Task: estimate the DFT (r2SCAN) result for Sr2Ir4Sn3Sb [P-4m2].
Answer: absorptive part of the interband relative permittivity at 3 eV 9.0 and absorptive part of the interband relative permittivity at 5 eV 6.5

Task: estimate the DFT (r2SCAN) result for CaNiCuP2 [I-4m2].
Answer: absorptive part of the interband relative permittivity at 0.5 eV 13, absorptive part of the interband relative permittivity at 0.75 eV 10, absorptive part of the interband relative permittivity at 1 eV 7.3, absorptive part of the interband relative permittivity at 1.25 eV 9.3, absorptive part of the interband relative permittivity at 1.5 eV 25 and absorptive part of the interband relative permittivity at 2 eV 10

Task: estimate the DFT (r2SCAN) result for Am2O2Cl [P-3m1].
Answer: absorptive part of the interband relative permittivity at 0.5 eV 7.2, absorptive part of the interband relative permittivity at 1.5 eV 0.31 and absorptive part of the interband relative permittivity at 2 eV 1.2

Q: What does DFT (r2SCAN) give for Sr2Au6AlSi [R-3m]?
A: The absorptive part of the interband relative permittivity at 3 eV is 8.1 and the absorptive part of the interband relative permittivity at 5 eV is 4.2.

Task: estimate the DFT (r2SCAN) result for V3Pd [Cmmm].
Answer: absorptive part of the interband relative permittivity at 0.5 eV 115, absorptive part of the interband relative permittivity at 0.75 eV 70, absorptive part of the interband relative permittivity at 1 eV 55, absorptive part of the interband relative permittivity at 1.25 eV 42, absorptive part of the interband relative permittivity at 1.5 eV 33 and absorptive part of the interband relative permittivity at 2 eV 29

Q: What does r2SCAN+rVV10 give for Ba4IrAuBr2 [P2/m]?
A: The absorptive part of the interband relative permittivity at 0.5 eV is 2.9, the absorptive part of the interband relative permittivity at 0.75 eV is 4.0, the absorptive part of the interband relative permittivity at 1 eV is 4.7, the absorptive part of the interband relative permittivity at 1.25 eV is 3.6, the absorptive part of the interband relative permittivity at 1.5 eV is 2.9 and the absorptive part of the interband relative permittivity at 2 eV is 4.0.

Task: estimate the DFT (r2SCAN) result for HfCu4Be [R3m].
Answer: absorptive part of the interband relative permittivity at 3 eV 13 and absorptive part of the interband relative permittivity at 5 eV 7.8

Task: estimate the DFT (r2SCAN) result for Pd3Pt4Zn [C2/m].
Answer: absorptive part of the interband relative permittivity at 0.5 eV 129, absorptive part of the interband relative permittivity at 0.75 eV 60, absorptive part of the interband relative permittivity at 1 eV 42, absorptive part of the interband relative permittivity at 1.25 eV 37, absorptive part of the interband relative permittivity at 1.5 eV 28 and absorptive part of the interband relative permittivity at 2 eV 19

Q: What does DFT (r2SCAN) give for Ca2PtZn2 [C2/m]?
A: The absorptive part of the interband relative permittivity at 3 eV is 7.4 and the absorptive part of the interband relative permittivity at 5 eV is 3.9.

Q: What does DFT (r2SCAN) give for CaLaPd2P2 [P63/mmc]?
A: The absorptive part of the interband relative permittivity at 3 eV is 11 and the absorptive part of the interband relative permittivity at 5 eV is 7.2.

Q: What does DFT (r2SCAN) give for YScRh4Ga2 [P4/mmm]?
A: The absorptive part of the interband relative permittivity at 3 eV is 14 and the absorptive part of the interband relative permittivity at 5 eV is 11.

Task: estimate the DFT (r2SCAN) result for SrCaCuGeSi2 [Fmmm].
Answer: absorptive part of the interband relative permittivity at 0.5 eV 11, absorptive part of the interband relative permittivity at 0.75 eV 13, absorptive part of the interband relative permittivity at 1 eV 17, absorptive part of the interband relative permittivity at 1.25 eV 9.0, absorptive part of the interband relative permittivity at 1.5 eV 8.5 and absorptive part of the interband relative permittivity at 2 eV 14